1. Ga3 Lu5 O1 (I4/mcm): r2SCAN reflectivity at 450 nm 47 %, reflectivity at 550 nm 59 %, reflectivity at 633 nm 62 %, reflectivity at 650 nm 62 %
2. HfRhIrPt (Pmmm): r2SCAN reflectivity at 450 nm 55 %, reflectivity at 550 nm 43 %, reflectivity at 633 nm 50 %, reflectivity at 650 nm 51 %
3. Cu4VCl6F (Cm): r²SCAN+U N(EF) 0.53 per eV per atom
4. Be1 Ge2 Mg1 P4 (C2): mBJ median optical transition energy 5.176 eV
5. N (P6₃/mmc), at 1.5 GPa: PBEsol+D3(BJ) lowest zone-centre optic mode frequency (negative when imaginary) -71.25 cm⁻¹
6. BaCu2SnSeS3 (P1), (110) surface, ending in S over S and Cu and, on the other side, ending in SeS over Cu: r²SCAN+rVV10 averaged surface energy E_surf 0.40 J/m2, azimuthally averaged mean surface stress (tensile > 0) 0.5 N/m
7. TiTeSe (P3m1): r²SCAN+rVV10 Vzz at the Se nucleus 0.11 ×10²¹ V/m², selenium electric field gradient (EFG) asymmetry parameter 0.00
8. P3121 GeO2(10-10) on Fd-3m ZnCr2O4(111): r²SCAN+rVV10 interfacial work of separation 1.50 J/m2, shortest interfacial contact distance 1.80 angstrom, interface dipole barrier -0.86 eV
9. Hf3Zr3CuSb2 (P-62m): r2SCAN (remark: metallic, and in good metals electrons carry most of the heat) Pugh ratio (K/G) 1.71, longitudinal sound velocity 4.78 km s⁻¹, shear sound velocity 2.74 km s⁻¹, Debye velocity 3.04 km s⁻¹, Debye temperature θD 327 K, theoretical minimum κL 0.75 W m-1 K-1
10. Co5 Lu1 P3 (Pnma): r2SCAN net magnetization 0.11 T, spin polarization P at the Fermi energy 5 %
11. wurtzite-derived Mg₂SbN₃: r²SCANh calculated band-gap energy 2.71 eV
12. C13H13N3O3 (P-1): r²SCAN+rVV10 energy above hull (E_hull) 325 meV per atom, E_coh per atom 4.89 eV atom⁻¹, theoretical density 1.49 g/cc